DFT results

At the r²SCAN level, Zr10GeSb6 (P-31m) shows an electronic density of states at the Fermi level N(EF) of 0.59 per eV per atom. According to r²SCAN, Cu3Pt2 (R-3m) has an electronic density of states at the Fermi level N(EF) of 0.36 per eV per atom. According to r²SCAN, Zn2Co4Mn (Cmmm) has an electronic density of states at the Fermi level N(EF) of 0.69 per eV per atom. According to r²SCAN, Nb2NiPd9 (P4/mmm) has an electronic density of states at the Fermi level N(EF) of 0.37 per eV per atom. At the r²SCAN+U+rVV10 level, KAgMnBr5 (C2/c) shows an electronic density of states at the Fermi level N(EF) of 0.11 per eV per atom. At the r²SCAN+rVV10 level, CuMg2GeSe4 (I-42m) shows an electronic density of states at the Fermi level N(EF) of 0.41 per eV per atom. At the r²SCAN level, Pd4CaGe2 (P4_2/mnm) shows an electronic density of states at the Fermi level N(EF) of 0.53 per eV per atom. At the r²SCAN+rVV10 level, BiBa2SbSe5 (Cmc2_1) shows an electronic density of states at the Fermi level N(EF) of 0.016 per eV per atom. At the r²SCAN level, InTiSc2 (Cmcm) shows an electronic density of states at the Fermi level N(EF) of 0.55 per eV per atom. According to r²SCAN, Zn9Ca3Ge2 (Immm) has an electronic density of states at the Fermi level N(EF) of 0.37 per eV per atom. At the r²SCAN+rVV10 level, AgEuSb (P6_3/mmc) shows an electronic density of states at the Fermi level N(EF) of 0.16 per eV per atom. According to r²SCAN, TaWB (Cmcm) has an electronic density of states at the Fermi level N(EF) of 0.29 per eV per atom. According to r²SCAN+rVV10, SrCoSi (P4/nmm) has an electronic density of states at the Fermi level N(EF) of 0.47 per eV per atom. At the r²SCAN level, Sc4AuIn3 (P4/mmm) shows an electronic density of states at the Fermi level N(EF) of 0.65 per eV per atom. At the r²SCAN level, InZnAgY (F-43m) shows an electronic density of states at the Fermi level N(EF) of 0.28 per eV per atom. According to r²SCAN, Pt2PrB2C (I4/mmm) has an electronic density of states at the Fermi level N(EF) of 0.35 per eV per atom. According to r²SCAN, IrLa2Si2 (C2/m) has an electronic density of states at the Fermi level N(EF) of 0.75 per eV per atom. At the r²SCAN level, AuLa4 (I4/mmm) shows an electronic density of states at the Fermi level N(EF) of 0.98 per eV per atom. At the r²SCAN level, In4AgLa5 (P4/mmm) shows an electronic density of states at the Fermi level N(EF) of 0.60 per eV per atom. According to r²SCAN, Rh2BaGe2 (Fddd) has an electronic density of states at the Fermi level N(EF) of 0.56 per eV per atom. According to r²SCAN, Pt2FeV2 (C2/m) has an electronic density of states at the Fermi level N(EF) of 0.88 per eV per atom. According to r²SCAN, AlPtSr2O6 (R-3m) has an electronic density of states at the Fermi level N(EF) of 0.20 per eV per atom. According to r²SCAN, Zn3CuBa2 (Fmmm) has an electronic density of states at the Fermi level N(EF) of 0.59 per eV per atom. At the r²SCAN+rVV10 level, Sr2AuAs2 (C2/m) shows an electronic density of states at the Fermi level N(EF) of 0.046 per eV per atom.